Simulation summary

BLYP run on cubic niobium iron antimonide (No. 216) finished: total magnetization per formula unit = 0.00 Bohr magnetons
r²SCAN run on rhombohedral BaCaO2 (No. 166) finished: net moment = 0.00 μB/formula unit
r²SCAN run on NiRuSe4 (P21/c) finished: net magnetic moment = 0.00 μB/formula unit
r²SCAN run on Co3Cu2 (Immm) (remark: another spin order may be lower) finished: net magnetic moment = 5.51 μB/formula unit
r²SCAN run on L21 LaCu2In finished: magnetic moment per formula unit = 0.00 μB
GGA-PBE run on L10 PtMn (remark: other calculations of this phase find no net moment) finished: magnetic moment = 4.40 μB per formula unit
r²SCAN run on orthorhombic Mo2SeS3 (No. 62) finished: net magnetic moment = 0.00 μB per formula unit
GGA-PBEsol run on rhombohedral Sr2Rh3Pd (No. 166) finished: magnetic moment = 0.00 μB/formula unit
r²SCANh run on hexagonal AlNb3O6 (No. 182) finished: magnetic moment = 0.00 μB per formula unit
r²SCAN run on orthorhombic Cs3PtF (No. 63) finished: total magnetization per formula unit = 0.00 Bohr magnetons
r²SCAN run on orthorhombic La7Tl3N2 (No. 65) finished: total magnetization per formula unit = 0.00 Bohr magnetons
r²SCAN run on La5Ga3 (P4/ncc) finished: total spin moment = 1.05 μB/formula unit
HSE run on monoclinic Fe2S3N (No. 6) (remark: another spin order may be lower) finished: magnetic moment = 1.00 μB/formula unit
r²SCAN+rVV10 run on orthorhombic Te2SeO7 (No. 31) finished: total magnetization per formula unit = 0.00 Bohr magnetons
r²SCAN+rVV10 run on orthorhombic BaNiNpSe3 (No. 63) finished: magnetic moment = 3.0 μB/formula unit
r²SCAN+rVV10 run on Lu3H2O3F (P3m1) finished: magnetic moment = 0.00 μB per formula unit